## tetragonal AuMg2Rh (P4/mmm, no. 123), neutral antisite Mg on the Rh sublattice (Mg_Rh), 32-atom cell, from the pure elements
optB88-vdW results
remark: doubtful: it includes the strain energy of another functional's geometry
E_f: 1.33 eV

## Dy2MgS4 (Cmc21)
PBEsol results
theoretical density: 5.40 g/cm3
ΔE vs. competing phases: 37 meV atom⁻¹
observed: density 5.26 g/cm³ (MnY2S4 type, X-ray)

## cubic CdO (Pm-3n, no. 223), (111) surface plane, 7.2 Å film
HSE06 results
computed band gap: 2.26 eV
observed: bulk CdO (Fm-3m): optical gap 2.3 eV (direct)

## monoclinic Br8PaPbTl2 (P2/m, no. 10)
r2SCAN+rVV10 results
VBM offset between the two spin channels: 1.17 eV
spin splitting between the conduction band edges: 0.34 eV

## rhombohedral CrF6Mg (R-3, no. 148)
HSE06 fit to orders, Monte Carlo results
Curie temperature T_C from exchange parameters fitted to HSE06 energies of magnetic configurations: 2 K

## monoclinic P2Se3 (P21/c, no. 14)
r2SCAN and r2SCAN+rVV10 results
highest polar longitudinal optical phonon frequency: 397 cm^-1

## CoPt4Cu3 (I4/mmm)
PET-OMat-S (machine-learned potential) results
cell volume per atom: 13.7 Å^3/atom

## hexagonal AuGeSc (P63mc, no. 186), (10-12) surface plane, outermost layer Au, subsurface Ge and 2 Sc and, on the other side, outermost layer Ge, subsurface Au and 2 Sc
r2SCAN results
mean surface energy γ: 1.26 J/m²
azimuthally averaged mean surface stress (tensile > 0): 1.4 N/m

## hexagonal AlAsHf4N2 (P-6m2, no. 187)
r2SCAN results
imaginary part of the interband dielectric function at 3 eV: 14
imaginary part of the interband dielectric function at 5 eV: 7.1

## Mg2PbBi2 (P-3m1)
HSE06 results
computed band gap: 0.66 eV

## B2 IrLu
PBE results
Ir spin moment: 0.00 μ_B

## Tl2U3OsO12 (Cm)
r2SCAN results
computed band gap in the presence of spin-orbit coupling: 0.00 eV